DFT results

DFT-PBEsol run on SnTiO3 in P21/m, monoclinic finished: softest optical mode frequency at q = 0 (negative if unstable) = 49.00 1/cm, average high-frequency dielectric constant = 6.177, average linear thermal expansion coefficient at 300 K = 11.05 ×10⁻⁶ K⁻¹, mode-averaged Grüneisen parameter at T = 300 K = 0.607, CP(T = 300 K) = 99.50 J/(mol K), entropy at 298.15 K = 117.45 J/(mol K)
DFT-r2SCAN run on Ca2TiSnSi2O10 in P-1, triclinic finished: phonon contribution to the entropy (T = 50 K) = 14 J/(mol K), phonon contribution to the entropy (T = 100 K) = 59 J/(mol K), phonon contribution to the entropy (T = 200 K) = 168 J/(mol K), phonon contribution to the entropy (T = 298 K) = 267 J/(mol K), phonon contribution to the entropy (T = 600 K) = 493 J/(mol K), phonon contribution to the entropy (T = 1000 K) = 683 J/(mol K)
DFT-r2SCAN run on Y3CoGa5 in P-62m, hexagonal finished: E_hull = 26 meV atom⁻¹, cohesion energy = 4.14 eV per atom, density of states at the Fermi energy = 0.33 per eV per atom, Sommerfeld parameter γ from the bare DOS at EF = 7.11 mJ/(mol K²), volumetric mass density = 6.51 g/cm³
a learned potential, harmonic, on a structure that the potential relaxed and DFT didn't run on SrLa8Zr7N16 in P-1, triclinic finished: MLIP ratio of the top to the bottom of the first phonon gap (1 if gapless) = 1.2, zero-point energy from a machine-learned potential = 53.3 meV atom⁻¹, vibrational entropy at 298 K from a machine-learning potential = 726 J/(mol K)
PBEsol+DMFT run on CuZnOS in P3m1, (11-20) surface, 10.0 Å film (remark: doubtful: the k-mesh, or the interpolation on it, may be too coarse) finished: electronic specific heat coefficient = 4.552 mJ/(mol K²)
PBEsol+DMFT run on Hf3ZrPd2 in P4mm, tetragonal finished: electronic specific heat coefficient = 10.956 mJ/(mol K²)
DFT-r2SCAN run on ScNiGe in Pnma, orthorhombic finished: phonon contribution to the entropy (T = 50 K) = 6.0 J/(mol K), phonon contribution to the entropy (T = 100 K) = 25.8 J/(mol K), phonon contribution to the entropy (T = 200 K) = 63.9 J/(mol K), phonon contribution to the entropy (T = 298 K) = 90.9 J/(mol K), phonon contribution to the entropy (T = 600 K) = 141.3 J/(mol K), phonon contribution to the entropy (T = 1000 K) = 179.1 J/(mol K)
DFT-r2SCAN run on PuNi5 in P6/mmm, hexagonal finished: E_hull = 0.0 meV atom⁻¹, cohesion energy = 4.64 eV per atom, density of states at the Fermi energy = 0.92 per eV per atom, Sommerfeld parameter γ from the bare DOS at EF = 12.96 mJ/(mol K²), volumetric mass density = 11.16 g/cm³, SOC-corrected formation energy = -0.234 eV per atom [measured: density = 10.8 g/cm³ (CaZn5 type, X-ray)]
DFT-r2SCAN run on CdAlIO6 in P-31c finished: phonon contribution to the entropy (T = 50 K) = 9.9 J/(mol K), phonon contribution to the entropy (T = 100 K) = 36.0 J/(mol K), phonon contribution to the entropy (T = 200 K) = 94.5 J/(mol K), phonon contribution to the entropy (T = 298 K) = 150.3 J/(mol K), phonon contribution to the entropy (T = 600 K) = 278.1 J/(mol K), phonon contribution to the entropy (T = 1000 K) = 386.1 J/(mol K)
DFT-r2SCAN run on Y5IrS4 in I4/mmm, tetragonal finished: E_hull = 44 meV atom⁻¹, cohesion energy = 5.91 eV per atom, density of states at the Fermi energy = 0.44 per eV per atom, Sommerfeld parameter γ from the bare DOS at EF = 10.3 mJ/(mol K²), volumetric mass density = 5.82 g/cm³, SOC-corrected formation energy = -1.948 eV per atom
DFT-r2SCAN run on La2Ag4Zn5 in Fmmm, orthorhombic finished: E_hull = 37 meV atom⁻¹, cohesion energy = 2.69 eV per atom, density of states at the Fermi energy = 0.45 per eV per atom, Sommerfeld parameter γ from the bare DOS at EF = 11.7 mJ/(mol K²), volumetric mass density = 7.72 g/cm³
r2SCAN+rVV10 run on CaSnI4 in C2/m finished: phonon contribution to the entropy (T = 50 K) = 72.6 J/(mol K), phonon contribution to the entropy (T = 100 K) = 151.2 J/(mol K), phonon contribution to the entropy (T = 200 K) = 246.6 J/(mol K), phonon contribution to the entropy (T = 298 K) = 304.2 J/(mol K), phonon contribution to the entropy (T = 600 K) = 408.0 J/(mol K), phonon contribution to the entropy (T = 1000 K) = 484.2 J/(mol K)
r2SCAN+rVV10 run on BaSrMg2Bi4 in I4mm, tetragonal finished: E_hull = 12 meV atom⁻¹, cohesion energy = 3.02 eV per atom, density of states at the Fermi energy = 0.19 per eV per atom, Sommerfeld parameter γ from the bare DOS at EF = 3.52 mJ/(mol K²), volumetric mass density = 7.03 g/cm³, SOC-corrected formation energy = -0.759 eV per atom
DFT-r2SCAN run on Mo4Ir5Zn in P4/mmm, tetragonal finished: E_hull = 16 meV atom⁻¹, cohesion energy = 6.28 eV per atom, density of states at the Fermi energy = 0.47 per eV per atom, Sommerfeld parameter γ from the bare DOS at EF = 11.0 mJ/(mol K²), volumetric mass density = 16.1 g/cm³, SOC-corrected formation energy = -0.316 eV per atom
r2SCAN+rVV10 run on CrMo2Se4S2 in Pc, monoclinic finished: phonon contribution to the entropy (T = 50 K) = 16.2 J/(mol K), phonon contribution to the entropy (T = 100 K) = 64.8 J/(mol K), phonon contribution to the entropy (T = 200 K) = 166.5 J/(mol K), phonon contribution to the entropy (T = 298 K) = 243.0 J/(mol K), phonon contribution to the entropy (T = 600 K) = 390.6 J/(mol K), phonon contribution to the entropy (T = 1000 K) = 503.1 J/(mol K)
r2SCAN+rVV10 run on CoNb2S6 in P-1, triclinic finished: phonon contribution to the entropy (T = 50 K) = 17.1 J/(mol K), phonon contribution to the entropy (T = 100 K) = 58.5 J/(mol K), phonon contribution to the entropy (T = 200 K) = 151.2 J/(mol K), phonon contribution to the entropy (T = 298 K) = 224.1 J/(mol K), phonon contribution to the entropy (T = 600 K) = 369.9 J/(mol K), phonon contribution to the entropy (T = 1000 K) = 482.4 J/(mol K)
DFT-r2SCAN run on LiEuGdS3 in C2/m, monoclinic finished: E_hull = 0.0 meV atom⁻¹, cohesion energy = 4.97 eV per atom, density of states at the Fermi energy = 0.22 per eV per atom, Sommerfeld parameter γ from the bare DOS at EF = 3.18 mJ/(mol K²), volumetric mass density = 5.14 g/cm³
PBEsol+DMFT run on CuAuO2 in P63/mmc, hexagonal finished: electronic specific heat coefficient = 20.696 mJ/(mol K²)
DFT-r2SCAN run on Ni2SnBi in Pmmn finished: E_hull = 42 meV atom⁻¹, cohesion energy = 3.81 eV per atom, density of states at the Fermi energy = 0.56 per eV per atom, Sommerfeld parameter γ from the bare DOS at EF = 5.28 mJ/(mol K²), volumetric mass density = 10.25 g/cm³, SOC-corrected formation energy = -0.060 eV per atom
DFT-r2SCAN run on a-Ga75Fe25 (remark: a learned potential made the glass) finished: lattice vibrational entropy at 300 K = 4.50 k_B per atom, phonon zero-point energy = 28.1 meV atom⁻¹
r2SCAN+rVV10 run on BaCa2Sb2 in P-3m1, trigonal finished: constant-volume heat capacity (Cv, 50 K) = 58.5 J/(mol K), constant-volume heat capacity (Cv, 100 K) = 97.0 J/(mol K), constant-volume heat capacity (Cv, 200 K) = 116.5 J/(mol K), constant-volume heat capacity (Cv, 298 K) = 121.0 J/(mol K), constant-volume heat capacity (Cv, 600 K) = 123.5 J/(mol K), constant-volume heat capacity (Cv, 1000 K) = 124.5 J/(mol K)
PBEsol+DMFT run on CoSn4 in Ccce finished: electronic specific heat coefficient = 5.630 mJ/(mol K²)
DFT-r2SCAN run on CaLaMg4 in F-43m, cubic finished: E_hull = 5 meV atom⁻¹, cohesion energy = 2.28 eV per atom, density of states at the Fermi energy = 0.53 per eV per atom, Sommerfeld parameter γ from the bare DOS at EF = 7.50 mJ/(mol K²), volumetric mass density = 2.70 g/cm³
PBEsol+DMFT run on GdRhGa in C2/m finished: electronic specific heat coefficient = 3.954 mJ/(mol K²)
r2SCAN+rVV10, harmonic run on Y3C2 in P-3m1, trigonal finished: highest r2SCAN phonon frequency = 567 1/cm, entropy of lattice vibrations at 298 K at the r2SCAN level = 128.0 J/(mol K), frequency of the most unstable phonon mode in r2SCAN with van der Waals corrections (negative, or 0 if none is unstable) = 0 1/cm
PBEsol+DMFT run on Co5Pd in P4/mmm finished: electronic specific heat coefficient = 102.72 mJ/(mol K²)
r2SCAN+rVV10 run on Ba3Pd2As3 in Cmcm, orthorhombic finished: E_hull = 28 meV atom⁻¹, cohesion energy = 4.20 eV per atom, density of states at the Fermi energy = 0.27 per eV per atom, Sommerfeld parameter γ from the bare DOS at EF = 5.20 mJ/(mol K²), volumetric mass density = 6.52 g/cm³
r2SCAN+rVV10 run on melt-quenched amorphous 69.3HfO2-25.5Al2O3-5.2Nb2O5 (mol%) (remark: a learned potential made the glass) finished: lattice vibrational entropy at 300 K = 2.12 k_B per atom, phonon zero-point energy = 76.3 meV atom⁻¹
DFT-r2SCAN run on Sr2Ir2In in C2/c, monoclinic finished: E_hull = 10 meV atom⁻¹, cohesion energy = 4.49 eV per atom, density of states at the Fermi energy = 0.53 per eV per atom, Sommerfeld parameter γ from the bare DOS at EF = 6.30 mJ/(mol K²), volumetric mass density = 9.01 g/cm³, SOC-corrected formation energy = -0.425 eV per atom
PBEsol+DMFT run on FeAlGe in I4mm, tetragonal finished: electronic specific heat coefficient = 25.446 mJ/(mol K²)
DFT-r2SCAN run on Zr3NbC2N2 in R-3m finished: E_hull = 6 meV atom⁻¹, cohesion energy = 7.45 eV per atom, density of states at the Fermi energy = 0.30 per eV per atom, Sommerfeld parameter γ from the bare DOS at EF = 5.60 mJ/(mol K²), volumetric mass density = 7.18 g/cm³
DFT-r2SCAN run on Ti3Nb2Rh2 in I4/mmm, tetragonal finished: E_hull = 29 meV atom⁻¹, cohesion energy = 5.90 eV per atom, density of states at the Fermi energy = 0.73 per eV per atom, Sommerfeld parameter γ from the bare DOS at EF = 12.11 mJ/(mol K²), volumetric mass density = 8.00 g/cm³